{"formula": "La2Co2SnSi", "sg": "P4mm, no. 99", "xc": "r2SCAN+rVV10", "magnetic moment [μ_B/atom]": 0.5}
{"formula": "DyCrTeO6", "sg": "P-31c, no. 163", "xc": "r2SCAN+U", "remark": "4f moments left out", "magnetic moment [μ_B/atom]": 0.0}
{"formula": "Ba2VOF6", "sg": "Cc, no. 9", "xc": "r2SCAN+U", "magnetic moment [μ_B/atom]": 0.1}
{"formula": "ScMgZrTi", "sg": "P4mm, no. 99", "xc": "r2SCAN", "magnetic moment [μ_B/atom]": 0.0}
{"formula": "Y16Mo15O46(SO2)", "sg": "P1, no. 1", "xc": "r2SCAN+U", "magnetic moment [μ_B/atom]": 0.0}
{"formula": "Li3PaNp3S8", "sg": "R-3m", "xc": "r2SCAN", "magnetic moment [μ_B/atom]": 0.0}
{"formula": "Ni3Mo2O8(SeO3)", "sg": "P-1, no. 2", "xc": "r2SCAN+U", "magnetic moment [μ_B/atom]": 0.4}
{"formula": "Tl2CaO2", "sg": "R-3m, no. 166", "xc": "rev-vdW-DF2", "magnetic moment [μ_B/atom]": 0.0}
{"formula": "TiCo6As4", "sg": "P-6m2, no. 187", "xc": "r2SCAN", "magnetic moment [μ_B/atom]": 0.4}
{"formula": "Ti2Ru2PtTe", "sg": "I-4m2, no. 119", "xc": "r2SCAN", "magnetic moment [μ_B/atom]": 0.0}
{"formula": "Y5Si2Te", "sg": "I4/mcm, no. 140", "xc": "r2SCAN", "magnetic moment [μ_B/atom]": 0.4}
{"formula": "MgCoO2", "sg": "P21/m", "xc": "r2SCAN+U", "magnetic moment [μ_B/atom]": 0.0}